First-principles data

Compound; Symmetry; Case; Theory; Remark; Result
Ca3SiO; Pm-3m; (110) surface, ending in half a plane of Ca over CaSiO, from the bulk band edges; DFT-HSE06; The ionisation energy lies outside the usual range, so it may be wrong; surface electron affinity χ 1.2 eV
ZrTiI4; -; neutral iodine vacancy defect (Vac_{I}) (site 2 of 4) in a sheet, 36 atoms per supercell; DFT-r2SCAN; -; electron affinity χ 3.7 eV
(0001) Ca4GeSi surface; R-3m, no. 166; terminated by Ca over Si, from the bulk band edges; DFT-r2SCAN; -; surface electron affinity χ 2.1 eV
Hg2ZnTe3; Cc; (010) surface, ending in HgTe over HgTe, from the bulk band edges; r²SCAN+rVV10; -; surface electron affinity χ 4.9 eV
breyite (calcium metasilicate); P-1, no. 2; (011) slab, terminated by O over CaO2, from the bulk band edges; DFT-r2SCAN; -; surface electron affinity χ 1.6 eV
(001) Gd2HfO5 surface; Cmcm, no. 63; terminated by Gd over O, from the bulk band edges; DFT-HSE06; -; surface electron affinity χ -0.7 eV
tolbachite (copper(II) chloride); -; nanosheet, 1 ML; rev-vdW-DF2; -; surface electron affinity χ 6.6 eV
(011) BaMn2O3 surface; Immm, no. 71; terminated by half a plane of Ba over O, from the bulk band edges; DFT-HSE06; -; surface electron affinity χ 0.1 eV
Co-åkermanite (Ca2CoSi2O7); -; (110) slab, terminated by Ca over 2 O, from the bulk band edges; DFT-HSE06; -; surface electron affinity χ 1.2 eV
Mo2SSe2Te; -; nanosheet; r²SCAN+D3(BJ)-ATM; doubtful; electron affinity χ 3.6 eV
(10-11) trigonal lanthanum scandium borate surface; -; terminated by O over O and Sc, from the bulk band edges; DFT-r2SCAN; -; surface electron affinity χ 2.1 eV
(001) In4As3P surface; Pmm2, no. 25; terminated by In over 2 As, from the bulk band edges; DFT-HSE06; -; surface electron affinity χ 4.4 eV
(001) In3SbS6 surface; P2_1/m, no. 11; terminated by S over In, S and In, from the bulk band edges; r²SCAN+rVV10; -; surface electron affinity χ 4.7 eV
(101) Rb2AgCl3 surface; Pnma, no. 62; terminated by Rb over Cl, Cl and Cl, from the bulk band edges; DFT-HSE06; -; surface electron affinity χ 1.1 eV
SbO(SO4); P-1, no. 2; (100) slab, terminated by O over S, O, 2 O and O, from the bulk band edges; DFT-HSE06; -; surface electron affinity χ 5.8 eV
(11-20) KIrS2 surface; R3m, no. 160; film thickness 12.9 Å; r²SCAN+SOC; -; surface electron affinity χ 2.8 eV
Sc2(CN2)3 (scandium carbodiimide); R-3c, no. 167; (11-20) slab, terminated by CN4 over 2 C, from the bulk band edges; DFT-r2SCAN; -; surface electron affinity χ 3.6 eV